- La2TiRh4Si3 [P-4m2]: r2SCAN meta-GGA DOS(EF) 0.51 per eV per atom
- F8SbV [Imm2]: r2SCAN+rVV10 (remark: the magnetic order is undecided) max. atomic moment 1.54 Bohr magnetons, saturation magnetisation μ_0M_s 0.21 T, ferromagnetic stabilization energy relative to the lowest competing magnetic order 0.0 meV per magnetic atom
- CCaK2O8Si2 [P6322]: r2SCAN meta-GGA distance to the convex hull 0.0 meV per atom, cohesive energy Ec 5.77 eV atom⁻¹, D_calc 2.66 g/cm³
- Sb2Ta [C2/m]: r2SCAN meta-GGA spectral reflectance R(λ) at 450 nm 50 %, spectral reflectance R(λ) at 550 nm 49 %, spectral reflectance R(λ) at 633 nm 48 %, spectral reflectance R(λ) at 650 nm 48 %
- VNi2Te3 [P21/m], neutral Ni vacancy (8-fold site), 24-atom cell, from the pure elements: DFT-LDA (remark: doubtful: it includes the strain energy of another functional's geometry) defect formation enthalpy ΔHf 0.68 eV
- Cl6SSr4 [P42/nmc]: r2SCAN+rVV10 shifted to the HSE06 gap RI (long-wavelength limit) 1.73, high-frequency relative permittivity 2.99, refractive index n (λ = 589 nm) 1.76, birefringence Δn at long wavelengths 0.007, Δn(589 nm) 0.007, Abbe's number 36
- Pt2Cu [I4/mmm]: DFT (PBEsol) resistivity ρ at 300 K 10.3 μΩ cm
- w-AlN, substitutional silicon impurity at the aluminum site neighboring a substitutional carbon impurity at the nitrogen site (Si(Al)–C(N)): HSE06 hybrid DFT E(2+/1+) - E_VBM 0.06 eV, E_CBM - E(2+/1+) 5.54 eV, E(1+/0) - E_VBM 0.94 eV, E_CBM - E(1+/0) 4.66 eV
- interface of AlP with GaP, pseudomorphic on Al0.375Ga0.625P(001): HSE06 + spin-orbit coupling conduction band lineup (second layer measured from the first layer) 0.580 eV, valence band lineup (first layer measured from the second layer) -0.612 eV, calculated band gap of the first layer 2.222 eV, calculated band gap of the second layer 2.190 eV; vs expt.: the interface of AlP with GaP (zincblende): valence band offset = 0.55 eV (GaP's edge is the higher)
- AsPO5 [P212121]: r2SCAN meta-GGA elastic modulus c44 98.5 GPa, elastic modulus c55 102 GPa, elastic modulus c66 104 GPa
- Cs2K2ZnBi2 [R-3m]: r2SCAN+rVV10 effective mass of conduction electrons within the a–b plane 0.29 mₑ, effective mass of electrons along the crystallographic c axis 0.19 mₑ
- AgInO5Se [C2/c], hole-type charge carriers: r2SCAN + spin-orbit coupling (remark: The undoped crystal's own electrons and holes change the coefficient by 10 μV/K or more up to 10¹⁹ per cm³ at 900 K, and the second set's often at heavier doping and lower temperature too. Those values, of which some even have their sign reversed, hang on the gap, and on giving electrons and holes the same relaxation time. r2SCAN usually makes a gap too narrow. HSE06 gives these bands a gap of 2.26 eV) S (600 K, doping 1e+18 cm⁻³) 753 uV/K, S (600 K, doping 1e+19 cm⁻³) 555 uV/K, S (600 K, doping 1e+20 cm⁻³) 358 uV/K, S (600 K, doping 1e+21 cm⁻³) 171 uV/K
- Fe6GeSb4Ta5 [R3m]: r2SCAN meta-GGA D_calc 11.55 g/cm³, decomposition energy ΔEd (compound minus competing phases) 71 meV per atom, cohesive energy Ec 5.24 eV atom⁻¹, DOS at EF 0.05 per eV per atom
- rock-salt SSr: rVV10 formation energy from the elements -2.29 eV atom⁻¹; vs expt.: formation enthalpy = -110 kcal/mol, or -2.39 eV/atom (298 K)
- Ni7PdSi8 [P-1]: r2SCAN meta-GGA elastic modulus c45 7.2 GPa, elastic modulus c46 -0.5 GPa, elastic modulus c56 -0.7 GPa
- La3Cd2Sb3O14 [R-3m]: r2SCAN meta-GGA Vzz(La) 12.1 ×10²¹ V/m², ηQ(La) 0.90, magnitude of the La quadrupole coupling constant 60.5 MHz, position of the highest-frequency peak in the lanthanum NQR spectrum 11.8 MHz, Vzz(Sb) -15.0 ×10²¹ V/m², ηQ(Sb) 0.04
- half-Heusler NbRuSb [F-43m], substitutional selenium impurity at the antimony site (Se(Sb)): HSE06 hybrid DFT (remark: further charges may be stable) E(1+/0) - E_VBM 1.02 eV, E_CBM - E(1+/0) 0.00 eV
- AgBr4Cu [C2/c]: r2SCAN+rVV10 in-plane effective electron mass m*e,∥ 0.85 mₑ, electron density-of-states effective mass 3.8 mₑ, effective density of states at the conduction band edge at 300 K 1.8e+20 cm^-3, energy offset of the next same-spin conduction band 0.00 eV, valence-band hole effective mass 1.0 mₑ, hole effective mass parallel to the layers 1.0 mₑ
- TlNiAu2O6 [C2/c]: r2SCAN+U hole effective mass at 3° from the normal to the ab plane 1.4 mₑ, hole effective mass along the b axis 1.9 mₑ, hole effective mass mh* at 3° from [100] 3.8 mₑ
- LiSb3O4Cl2 [Amm2], +1% biaxial strain in the (100) plane: r2SCAN meta-GGA volume per atom 16.8 A^3/atom
- Fe4HfP2 [P42/mnm]: r2SCAN meta-GGA Bader volume averaged over Hf sites 13.1 Å³, Bader volume averaged over Fe sites 10.9 Å³, Bader volume averaged over P sites 16.0 Å³
- Mg6CoSn2 [P-62m], 119Sn Mössbauer spectrum: r2SCAN meta-GGA isomer shift at Sn nuclei (CaSnO3 or SnO2 standard) 2.14 mm/s, quadrupole splitting ΔEQ of Sn -1.79 mm/s, Vzz(Sn) 21.6 ×10²¹ V/m², ηQ(Sn) 0.00
- I41/amd Mo2N(101) with an Im-3m W(110) overlayer: r2SCAN+rVV10 work of interfacial separation 5.35 J m⁻², smallest cross-interface atomic separation 2.44 Å, contact potential difference Φ(film) − Φ(substrate) 1.31 eV
- C2Ca [I4/mmm]: r2SCAN + spin-orbit coupling valence-band spin splitting Δv 0.00 meV, k-linear spin-splitting coefficient of the valence band 0.00 eV Å, conduction-band spin splitting 0.00 meV, linear spin-splitting coefficient of the conduction band 0.00 eV Å
- Ga5In2PSb6 [R3m], +2.4% axial strain in the [0001] direction: HSE06 hybrid DFT calculated electronic band gap 0.00 eV
- MgCdTe2 [Amm2]: r2SCAN and r2SCAN+rVV10 n (E ∥ a) 2.502, refractive index for light polarized along the b axis 2.442, refractive index nc (E ∥ c) 2.362
- AlCo2Fe2GaTi2 [P-4m2]: r2SCAN meta-GGA Vzz(Ga) 0.128 ×10²¹ V/m², ηQ(Ga) 0.00, magnitude of the Ga quadrupole coupling constant 0.528 MHz, position of the highest-frequency peak in the gallium NQR spectrum 0.264 MHz, Vzz(Al) -0.044 ×10²¹ V/m², ηQ(Al) 0.00
- Mn3O8Si [C2/m]: HSE06 hybrid DFT max. atomic moment 2.55 Bohr magnetons, saturation magnetisation μ_0M_s 0.00 T, ferromagnetic stabilization energy relative to the lowest competing magnetic order -22 meV per magnetic atom
- Ruddlesden–Popper Ir2O7Sr3 [I4/mmm]: r2SCAN meta-GGA strontium 4d density of states at the Fermi energy per eV per strontium atom 0.054, iridium 5d density of states at the Fermi energy per eV per iridium atom 1.21, oxygen 2p density of states at the Fermi energy per eV per oxygen atom 0.22
- CdTe2Zn [P3m1]: HSE06 + spin-orbit coupling thermopower S (undoped, a direction, 900 K) -469 uV/K, intrinsic c-axis thermopower at 900 K -634 uV/K
- amorphous Si34Ti7Te59 oxide: r2SCAN+rVV10 (remark: a learned potential made the glass; this method failed its lab check; its conductivities tend to be low) 600 K thermal conductivity by the Allen-Feldman (AF) method 0.655 W/(m K)
- CdSn5TeS5 [Cm]: BEEF-vdW directionally averaged hole effective mass (harmonic mean) 0.359 mₑ